| formula | symmetry | system | theory | r2SCAN Boltzmann-transport lattice thermal conductivity κ_lat at 300 K, averaged over x, y and z, with the mass of one element artificially changed [W/(m·K)] | lattice thermal conductivity along the most conductive direction at 300 K (BTE, r2SCAN, atomic mass of one element changed) [W/(m·K)] | lattice thermal conductivity along the least conductive direction at 300 K (BTE, r2SCAN, one element's atomic mass modified) [W/(m·K)] | lattice thermal conductivity anisotropy κ_max/κ_min at 300 K with one element's mass changed (BTE, r2SCAN) | isotopically pure average lattice thermal conductivity at 300 K (r2SCAN, BTE, one element's mass changed) [W/(m·K)] | mean phonon Γ/ω at 300 K (r2SCAN BTE, atomic mass of one species altered) [%] |
|---|---|---|---|---|---|---|---|---|---|
| Sc2TeO6 | #150 | temperature: 300, mass of: Te, mass: 45.0 | Boltzmann equation in r2SCAN, with Te's mass set to 45 | 7.54 | 8.01 | 7.30 | 1.10 | 7.57 | 1.30 |